Simulation summary

SevenNet-0 (machine-learned potential) predicts that tetragonal hafnium oxide (P4₂/nmc, no. 137) has a unit cell volume of 67.68 Å³ and a number of atoms in the cell of 6.
r2SCAN predicts that BiHgF5 (C2/c) has a conventional cell volume of 413.0 Å³ and a number of formula units Z of 4.
r2SCAN predicts that orthorhombic strontium nickel oxide SrNiO₂ (Cmcm, no. 63) has a cell volume (16 atoms) of 220.8 Å³.
PBEsol gives AuGeBi (P3m1) a unit-cell volume (3 atoms) of 69.49 Å³ and a volume per atom of 23.16 Å³.
r2SCAN predicts that Si7C3O2N4 (Cmc21) has a unit cell volume (64 atoms) of 694.4 Å³.
r2SCAN gives Hg2Zn8S2Te5Se3 (C2) a volume of the unit cell of 1043 Å³, a number of atoms in the cell of 40 and a volume per atom of 26.08 Å³.
PET-OMAD-S (machine-learned potential) gives tetragonal Nb-Mo compound NbMo₈ (I4/mmm, no. 139) a unit-cell volume (18 atoms) of 279.9 Å³.
r2SCAN+SOC predicts that Ta₂AlC MAX phase (P6₃/mmc, no. 194) has a unit cell volume (Z = 2) of 113.9 Å³.
rev-vdW-DF2 predicts that CsSnBrI₂ perovskite (P4/mmm, no. 123) has a conventional cell volume of 232.1 Å³ and a number of formula units Z of 1.
r2SCAN predicts that orthorhombic Ca₃MgTe₂Se₂ (Pmm2, no. 25) has a unit cell volume (Z = 1) of 221.9 Å³.
GAM predicts that Sn4PbGeSi2 (I-4) has a volume of the unit cell of 514.7 Å³ and a number of formula units Z of 2.
PBEsol gives La3CuGeSe7 (P63) a volume of the unit cell of 595.2 Å³ and a number of formula units Z of 2.
r2SCAN gives orthorhombic Os₃As₂P₄ (Pmn2₁, no. 31) a cell volume V (Z = 2) of 279.4 Å³.
r2SCAN predicts that monoclinic dibarium ferrite (C2/c, no. 15) has a unit-cell volume of 592.9 Å³ and a number of atoms in the cell of 36.
BEEF-vdW gives tetragonal Au-Cu-Mg compound AuCu₂Mg (I4̄m2, no. 119) a unit-cell volume (Z = 2) of 122.8 Å³ and a volume per atom of 15.35 Å³.
r2SCAN gives NaSbP2S6 (P21) a conventional cell volume (20 atoms) of 474.6 Å³.